Formula	Symmetry	Method	Electronic density of states at the Fermi level N(E_F) [per eV per atom]
Ca3Ni8Au	R3m, #160	r²SCAN	0.71
Hf4CP2N	P-3m1, #164	r²SCAN	0.33
Pd8SnTe2	Cm, #8	r²SCAN	0.35
La2Pt4Sb3As	P-4m2, #115	r²SCAN	0.30
BaAu3	R-3m, #166	r²SCAN	0.26
Sr6PdPt2	P-31m, #162	r²SCAN	0.47
CaNiSn2	P21/m, #11	r²SCAN	0.42
Ti5Fe4Pt	P4/mmm, #123	r²SCAN	0.62
Ti6NiPd5	C2/m	r²SCAN	0.81
IrPtSi2	Pmc21, #26	r²SCAN	0.13
Sc4InN2S	P-6m2	r²SCAN	0.45
Zr5VFe4	P4/mmm, #123	r²SCAN	0.47
NiV2S5	Cmcm	r²SCAN+rVV10	0.15
YRu2Zn20	Fd-3m, #227	r²SCAN	0.30
CoIr2Zn	R3m, #160	r²SCAN	0.64
La2InGa2	C2/m, #12	r²SCAN	0.37